First-principles data

## ordered YMg₀.₅Zn₁.₅ (#164)
DFT-r2SCAN results
energy above the ground-state hull: 33 meV per atom
cohesive energy: 2.75 eV/atom
DOS at the Fermi level: 0.54 per eV per atom
γ_bare: 3.81 mJ/(mol K²)
mass density: 5.31 g/cm3

## NbRhCo₃Ni (#160)
PBEsol+DMFT results
Sommerfeld coefficient: 69.48 mJ/(mol K²)

## NbSi (Cmcm)
r2SCAN, harmonic results
high-to-low edge ratio of the lowest-lying vibrational band gap at the r2SCAN level (1 if no gap opens): 1.37
r2SCAN zero-point vibrational energy: 49.0 meV per atom
r²SCAN-calculated S_vib at 298 K: 47.6 J/(mol K)

## WRh₂Cu (#139)
DFT-r2SCAN results
energy above the ground-state hull: 36 meV per atom
cohesive energy: 5.85 eV/atom
DOS at the Fermi level: 0.41 per eV per atom
γ_bare: 3.88 mJ/(mol K²)
mass density: 13.8 g/cm3
SOC-corrected formation energy: -0.157 eV/atom

## Si₀.₇Sr₀.₂₄Al₀.₀₆OxNy glass (N/(N+O) = 0.68)
r2SCAN+rVV10 results
remark: a learned potential made the glass
S_vib(300 K): 1.74 k_B per atom
zero point energy EZP: 96.6 meV per atom

## Pd₇Au₃Zn₂ (#69)
DFT-r2SCAN results
energy above the ground-state hull: 37 meV per atom
cohesive energy: 3.75 eV/atom
DOS at the Fermi level: 0.56 per eV per atom
γ_bare: 15.8 mJ/(mol K²)
mass density: 13.25 g/cm3
SOC-corrected formation energy: -0.263 eV/atom

## TiPd₈Sb₂ (#71)
DFT-r2SCAN results
energy above the ground-state hull: 30 meV per atom
cohesive energy: 4.37 eV/atom
DOS at the Fermi level: 0.30 per eV per atom
γ_bare: 7.8 mJ/(mol K²)
mass density: 10.46 g/cm3
SOC-corrected formation energy: -0.489 eV/atom

## CeZnAsO (P4/nmm)
DFT-r2SCAN results
energy above the ground-state hull: 0.0 meV per atom
cohesive energy: 4.82 eV/atom
DOS at the Fermi level: 0.07 per eV per atom
γ_bare: 0.60 mJ/(mol K²)
mass density: 6.64 g/cm3